Simulation summary

triclinic Cu₈Ir(BC₂N₂)(BC₄N₄)₇(CN)N [P1, #1] / r²SCAN / conventional cell volume (Z = 1) 1263 Å³ / volume per atom 15.79 Å³
YSc4AlN6 [Cm] / r²SCAN / unit-cell volume 278.2 Å³ / number of atoms in the cell 24
rhombohedral RbGeBr₃ (rubidium germanium tribromide) [R3m, #160] / r2SCAN+rVV10 / unit cell volume (hexagonal axes) 504.9 Å³ / number of formula units Z 3 / volume per atom 33.66 Å³
tetragonal Cs₂SnBr₄Cl₂ [I4/mmm, #139] / optB88-vdW / unit cell volume (Z = 2) 616.8 Å³
rhombohedral Sc₃Co₇Ni₂ [R3̄m, #166] / r²SCAN / unit cell volume (hexagonal axes, 36 atoms) 473.8 Å³ / volume per atom 13.16 Å³
Hf7W6O30 [P3] / vdW-DF3-opt1 / cell volume 585.9 Å³ / number of formula units Z 1
monoclinic ScYN₂ [P2/m, #10] / GGA-PBEsol / unit cell volume 204.1 Å³ / number of formula units Z 4
tetragonal FeCuGa [P4/nmm, #129] / r²SCAN / unit cell volume 74.52 Å³ / number of formula units Z 2 / volume per atom 12.42 Å³
monoclinic YAgBr₄ [C2/m, #12] / r2SCAN+rVV10 / volume of the unit cell 362.3 Å³ / number of formula units Z 2
tetragonal GaBP₂ [P4̄m2, #115] / GGA-PBEsol / volume of the unit cell (4 atoms) 61.87 Å³ / volume per atom 15.47 Å³
tetragonal CsNa₂NbO₄ [I4̄2m, #121] / optB88-vdW / unit cell volume 290.0 Å³ / number of formula units Z 2 / volume per atom 18.12 Å³
monoclinic HfSeS [Cm, #8] / MACE-MPA-0+D3(BJ) (machine-learned potential) / volume of the unit cell 407.9 Å³ / number of formula units Z 6
PdSe5 [P2/m] / r²SCAN / conventional cell volume (6 atoms) 134.8 Å³
BaSrIr2O6 [P3m1] / MACE-MPA-0 (machine-learned potential) / volume of the conventional unit cell 147.3 Å³ / number of formula units Z 1
rhombohedral NaInO₂ (sodium indate) [R3̄m, #166] / MACE-MPA-0 (machine-learned potential) / unit cell volume (hexagonal axes) 155.3 Å³ / number of formula units Z 3 / volume per atom 12.94 Å³
tetragonal NaCd₂InSe₄ [I4̄2m, #121] / r²SCAN / unit cell volume 474.3 Å³ / number of formula units Z 2 / volume per atom 29.65 Å³
tetragonal ScAu₂ [I4/mmm, #139] / revTPSS / volume of the unit cell 107.5 Å³ / number of atoms in the cell 6
orthorhombic Mn₂C [Pnnm, #58] / CHGNet 0.3.0 (machine-learned potential) / cell volume (Z = 2) 59.18 Å³
orthorhombic NbFe₂B₄ [Immm, #71] / r²SCAN / unit-cell volume (14 atoms) 121.5 Å³
trigonal BeZn₂S₃ [P3m1, #156] / GGA-PBEsol / cell volume 105.0 Å³ / number of formula units Z 1 / volume per atom 17.50 Å³
Ce2HfO6 [P-3m1] / SevenNet-l3i5 (machine-learned potential) / volume of the unit cell 114.1 Å³ / number of formula units Z 1 / volume per atom 12.67 Å³
rhombohedral Na₄ZnAs₂ [R3̄m, #166] / SOGGA / unit cell volume (hexagonal axes) 551.9 Å³ / number of atoms in the cell 21 / volume per atom 26.28 Å³
monoclinic ZnSc₂SeS₃ [Cm, #8] / DFT-LDA / unit cell volume 332.1 Å³ / number of formula units Z 2
Ba2SrCaZr4O12 [I4/mmm] / GGA-PBEsol / unit cell volume 571.4 Å³ / number of formula units Z 2
cubic Nb₃Te [Pm3̄n, #223] / DFT-LDA / unit-cell volume 140.7 Å³ / number of atoms in the cell 8
C19H18N2 [P-1] / r2SCAN+rVV10 / volume of the unit cell (78 atoms) 712.1 Å³
monoclinic ScZr₁₁N₁₆ [Pm, #6] / r²SCAN / unit cell volume 346.6 Å³ / number of atoms in the cell 28
rhombohedral V₂FeB₆ [R3̄m, #166] / r²SCAN / cell volume V (hexagonal axes) 211.4 Å³ / number of formula units Z 3
monoclinic InTaSe₄ [C2/m, #12] / r2SCAN+rVV10 / volume of the conventional unit cell 300.2 Å³ / number of atoms in the cell 12
monoclinic Ti₂NbWC₃ [Cm, #8] / PET-OMat-S (machine-learned potential) / volume of the unit cell 164.8 Å³ / number of formula units Z 2 / volume per atom 11.77 Å³
triclinic Hf₁₅WO₃₂ [P1, #1] / r²SCAN / unit cell volume (Z = 1) 531.8 Å³
monoclinic NbNO [C2/m, #12] / BLYP / volume of the unit cell (Z = 8) 342.9 Å³ / volume per atom 14.29 Å³